Simulation summary

barium cobalt ruthenium oxide (Ba₃CoRu₂O₉) (Cmcm, No. 63) by r2SCAN+U (remark: without LO-TO splitting) → ω_max(Γ) 736 1/cm
NbNiPd6 (Fmmm) by r2SCAN → bulk modulus under hydrostatic loading 194 GPa
Nb-Cr-Al compound NbCrAl (Amm2, No. 38) by LDA → rigidity modulus 91 GPa, tensile modulus 236 GPa
Al₄₂.₈₆N₁₄.₂₉O₄₂.₈₆ glass, Si substitutional on Al (SiAl), mean across sites by HSE06 (remark: this method missed its lab check in oxides; a learned potential made the glass; only 1 of 6 sites gave a value) → vertical (Franck–Condon) 0 → -1 transition level above the VBM 4.97 eV, unrelaxed charge transition level, energy below E_CBM, 0 → -1 in the 0 geometry -0.08 eV
La3Mg5 (Cmmm) by r2SCAN → g(EF) 0.81 per eV per atom
α-NaAlO2 (R-3m), at 600 K by r2SCAN → median group velocity vg of the heat carriers in the direction of maximum thermal conductivity 3.4 km/s, median heat-carrier lifetime in the most thermally conductive direction 0.98 ps
zinc-blende BeSe (F-43m), -1.2% biaxial strain in the (111) plane by GFN1-xTB (tight binding) → cell volume per atom 16.7 Å³ per atom
Ba4P2S (Fd-3m) by r2SCAN+rVV10 and r2SCAN → electron–LO-phonon coupling constant αe 1.51, polaron binding energy E_pol (electron) 44 meV, electron effective mass including polaronic renormalisation 0.62 mₑ, Fröhlich α (holes) 3.24, binding energy E_pol of a hole polaron 96 meV, polaron effective mass mp* (holes) 4.8 mₑ